With r2SCAN + spin-orbit coupling, we obtain for Zn3Sb2 (space group C2/m) (remark: The undoped crystal's own electrons and holes change the coefficient by 10 μV/K or more up to 10²⁰ per cm³ at 300 K, up to 10²⁰ at 600 K and up to 10²⁰ at 900 K, and the second set's often at heavier doping and lower temperature too. Those values, of which some even have their sign reversed, hang on the overlap, and on giving electrons and holes the same relaxation time. r2SCAN can close a real gap. HSE06 gives these bands no gap) a thermopower S (undoped, T = 300 K) of -28 uV/K, a thermopower S (undoped, T = 600 K) of -35 uV/K and a thermopower S (undoped, T = 900 K) of -42 uV/K.
With HSE06 + spin-orbit coupling, we obtain for RhScSi$_2$ (space group Pnma, #62) a thermopower S (undoped, T = 300 K) of 0 uV/K, a thermopower S (undoped, T = 600 K) of 3 uV/K and a thermopower S (undoped, T = 900 K) of 6 uV/K.
With r2SCAN + spin-orbit coupling, we obtain for WS$_2$ (space group P$\bar{6}$m2, #187) (remark: The undoped crystal's own electrons and holes change the coefficient by 10 μV/K or more up to 10¹⁸ per cm³ at 900 K, and the second set's often at heavier doping and lower temperature too. Those values hang on the gap, and on giving electrons and holes the same relaxation time. r2SCAN usually makes a gap too narrow. HSE06 gives these bands a gap of 1.59 eV) a thermopower S (undoped, T = 600 K) of -172 uV/K and a thermopower S (undoped, T = 900 K) of -132 uV/K.
With HSE06 + spin-orbit coupling, we obtain for stibnite Sb$_2$S$_3$ (space group Pnma, #62) a thermoelectric power of the undoped crystal parallel to the a axis at 900 K of 282 uV/K and an intrinsic S$_{bb}$(900 K) of -700 uV/K.
Calculations on SnAg$_2$SrS$_4$ (space group I222, #23) with HSE06 + spin-orbit coupling yield a thermoelectric power of the undoped crystal parallel to the a axis at 600 K of -258 uV/K, a thermoelectric power of the undoped crystal parallel to the a axis at 900 K of -175 uV/K, an intrinsic S$_{bb}$(600 K) of 69 uV/K, an intrinsic S$_{bb}$(900 K) of 84 uV/K, a c-axis Seebeck coefficient α$_c$ (undoped, T = 600 K) of -396 uV/K and a c-axis Seebeck coefficient α$_c$ (undoped, T = 900 K) of -273 uV/K.
With r2SCAN + spin-orbit coupling, we obtain for D024 ZrPt3 (space group P63/mmc) (remark: The undoped crystal's own electrons and holes change the coefficient by 10 μV/K or more up to 10²⁰ per cm³ at 300 K, up to 10²¹ at 600 K and up to 10²¹ at 900 K, and the second set's often at heavier doping and lower temperature too. Those values, of which some even have their sign reversed, hang on the overlap, and on giving electrons and holes the same relaxation time. HSE06 gives these bands no gap) a thermopower S (undoped, T = 300 K) of -4 uV/K, a thermopower S (undoped, T = 600 K) of -6 uV/K and a thermopower S (undoped, T = 900 K) of 1 uV/K.
Calculations on Ag8SF6 (space group R-3) with HSE06 + spin-orbit coupling yield a thermoelectric power of the undoped crystal parallel to the a axis at 600 K of -604 uV/K, a thermoelectric power of the undoped crystal parallel to the a axis at 900 K of -438 uV/K, a c-axis Seebeck coefficient α$_c$ (undoped, T = 600 K) of -637 uV/K and a c-axis Seebeck coefficient α$_c$ (undoped, T = 900 K) of -470 uV/K.
Calculations on Sr$_2$BaAs$_4$ (space group Fdd2, #43) with r2SCAN + spin-orbit coupling (remark: The undoped crystal's own electrons and holes change the coefficient by 10 μV/K or more up to 10¹⁸ per cm³ at 600 K and up to 10¹⁹ at 900 K, and the second set's often at heavier doping and lower temperature too. Those values, of which some even have their sign reversed, hang on the gap, and on giving electrons and holes the same relaxation time. r2SCAN usually makes a gap too narrow. HSE06 gives these bands a gap of 1.11 eV) yield a thermopower S (undoped, T = 600 K) of -444 uV/K and a thermopower S (undoped, T = 900 K) of -336 uV/K.
With r2SCAN + spin-orbit coupling, we obtain for SrAg4Sb2 (space group R-3m) (remark: The undoped crystal's own electrons and holes change the coefficient by 10 μV/K or more up to 10²¹ per cm³ at 300 K, up to 10²¹ at 600 K and up to 10²¹ at 900 K, and the second set's often at heavier doping and lower temperature too. Those values, of which some even have their sign reversed, hang on the overlap, and on giving electrons and holes the same relaxation time. r2SCAN can close a real gap. HSE06 gives these bands no gap) a thermoelectric power of the undoped crystal parallel to the a axis at 300 K of 2 uV/K, a thermoelectric power of the undoped crystal parallel to the a axis at 600 K of 2 uV/K, a thermoelectric power of the undoped crystal parallel to the a axis at 900 K of 2 uV/K, a c-axis Seebeck coefficient α$_c$ (undoped, T = 300 K) of -37 uV/K, a c-axis Seebeck coefficient α$_c$ (undoped, T = 600 K) of -71 uV/K and a c-axis Seebeck coefficient α$_c$ (undoped, T = 900 K) of -96 uV/K.
With r2SCAN + spin-orbit coupling, we obtain for ZrSe$_2$ (space group R$\bar{3}$m, #166) (remark: The undoped crystal's own electrons and holes change the coefficient by 10 μV/K or more up to 10¹⁹ per cm³ at 600 K and up to 10¹⁹ at 900 K, and the second set's often at heavier doping and lower temperature too. Those values, of which some even have their sign reversed, hang on the gap, and on giving electrons and holes the same relaxation time. r2SCAN usually makes a gap too narrow. HSE06 gives these bands a gap of 0.71 eV) a thermopower S (undoped, T = 300 K) of 53 uV/K, a thermopower S (undoped, T = 600 K) of -23 uV/K and a thermopower S (undoped, T = 900 K) of -40 uV/K.
With HSE06 + spin-orbit coupling, we obtain for AgNa$_2$Sb (space group Cmcm, #63) a thermopower S (undoped, T = 600 K) of -211 uV/K and a thermopower S (undoped, T = 900 K) of -215 uV/K.
Calculations on half-Heusler IrHfSb with HSE06 + spin-orbit coupling yield a thermopower S (undoped, T = 900 K) of -73 uV/K.
Calculations on W3MoS8 (space group P-6m2) with r2SCAN + spin-orbit coupling (remark: The undoped crystal's own electrons and holes change the coefficient by 10 μV/K or more up to 10¹⁸ per cm³ at 900 K, and the second set's often at heavier doping and lower temperature too. Those values hang on the gap, and on giving electrons and holes the same relaxation time. r2SCAN usually makes a gap too narrow) yield a thermoelectric power of the undoped crystal parallel to the a axis at 600 K of -107 uV/K and a thermoelectric power of the undoped crystal parallel to the a axis at 900 K of -46 uV/K.
Calculations on Ag$_2$SO$_4$ (space group I$\bar{4}$2m, #121) with r2SCAN + spin-orbit coupling yield a thermopower S (undoped, T = 900 K) of -342 uV/K.
With HSE06 + spin-orbit coupling, we obtain for SnHgCu$_2$Te$_3$Se (space group Cm, #8) an intrinsic Seebeck coefficient along the least conductive principal axis at 300 K of -170 uV/K, an intrinsic Seebeck coefficient along the least conductive principal axis at 600 K of -130 uV/K and an intrinsic Seebeck coefficient along the least conductive principal axis at 900 K of -105 uV/K.
Calculations on InSiTe$_3$ (space group C2/m, #12) with HSE06 + spin-orbit coupling yield a thermopower S (undoped, T = 600 K) of 49 uV/K and a thermopower S (undoped, T = 900 K) of -70 uV/K.
With r2SCAN + spin-orbit coupling, we obtain for MoLa$_3$N$_5$ (space group I4/mcm, #140) (remark: The undoped crystal's own electrons and holes change the coefficient by 10 μV/K or more up to 10¹⁹ per cm³ at 900 K, and the second set's often at heavier doping and lower temperature too. Those values hang on the gap, and on giving electrons and holes the same relaxation time. r2SCAN usually makes a gap too narrow. HSE06 gives these bands a gap of 1.48 eV) a thermoelectric power of the undoped crystal parallel to the a axis at 600 K of 224 uV/K, a thermoelectric power of the undoped crystal parallel to the a axis at 900 K of 217 uV/K, a c-axis Seebeck coefficient α$_c$ (undoped, T = 600 K) of -464 uV/K and a c-axis Seebeck coefficient α$_c$ (undoped, T = 900 K) of -253 uV/K.
With DFT-HSE06, we obtain for DyAsS (space group Pnma, #62) a thermoelectric power of the undoped crystal parallel to the a axis at 300 K of 98 uV/K, a thermoelectric power of the undoped crystal parallel to the a axis at 600 K of 74 uV/K, a thermoelectric power of the undoped crystal parallel to the a axis at 900 K of 19 uV/K, an intrinsic S$_{bb}$(300 K) of -126 uV/K, an intrinsic S$_{bb}$(600 K) of -99 uV/K and an intrinsic S$_{bb}$(900 K) of -86 uV/K.
With HSE06 + spin-orbit coupling, we obtain for Sb$_2$Te$_5$ (space group C2/m, #12) an undoped thermopower at 300 K with ∇T along the direction of best electrical conduction of -323 uV/K, an undoped thermopower at 600 K with ∇T along the direction of best electrical conduction of -194 uV/K, an undoped thermopower at 900 K with ∇T along the direction of best electrical conduction of -136 uV/K, an undoped Seebeck coefficient along the second-best conducting direction at 600 K of -96 uV/K and an undoped Seebeck coefficient along the second-best conducting direction at 900 K of -79 uV/K.
Calculations on hexagonal WC with r2SCAN + spin-orbit coupling (remark: The undoped crystal's own electrons and holes change the coefficient by 10 μV/K or more up to 10²¹ per cm³ at 300 K, up to 10²¹ at 600 K and up to 10²¹ at 900 K, and the second set's often at heavier doping and lower temperature too. Those values hang on the overlap, and on giving electrons and holes the same relaxation time. r2SCAN can close a real gap. HSE06 gives these bands no gap) yield a thermopower S (undoped, T = 300 K) of 12 uV/K, a thermopower S (undoped, T = 600 K) of 22 uV/K and a thermopower S (undoped, T = 900 K) of 30 uV/K.
Calculations on Pt5InP (space group P4/mmm) with r2SCAN + spin-orbit coupling (remark: The undoped crystal's own electrons and holes change the coefficient by 10 μV/K or more up to 10²⁰ per cm³ at 300 K, up to 10²¹ at 600 K and up to 10²¹ at 900 K, and the second set's often at heavier doping and lower temperature too. Those values, of which some even have their sign reversed, hang on the overlap, and on giving electrons and holes the same relaxation time. r2SCAN can close a real gap. HSE06 gives these bands no gap) yield a thermopower S (undoped, T = 300 K) of 0 uV/K, a thermopower S (undoped, T = 600 K) of -3 uV/K and a thermopower S (undoped, T = 900 K) of -7 uV/K.
With HSE06 + spin-orbit coupling, we obtain for InSe (space group I4/mmm) a thermopower S (undoped, T = 300 K) of -13 uV/K, a thermopower S (undoped, T = 600 K) of -32 uV/K and a thermopower S (undoped, T = 900 K) of -42 uV/K.
Calculations on SnZrTe$_4$ (space group Cmc2$_1$, #36) with r2SCAN + spin-orbit coupling (remark: The undoped crystal's own electrons and holes change the coefficient by 10 μV/K or more up to 10¹⁹ per cm³ at 600 K and up to 10²⁰ at 900 K, and the second set's often at heavier doping and lower temperature too. Those values hang on the gap, and on giving electrons and holes the same relaxation time. r2SCAN usually makes a gap too narrow. HSE06 gives these bands a gap of 0.50 eV) yield a thermopower S (undoped, T = 300 K) of 37 uV/K, a thermopower S (undoped, T = 600 K) of 15 uV/K and a thermopower S (undoped, T = 900 K) of 24 uV/K.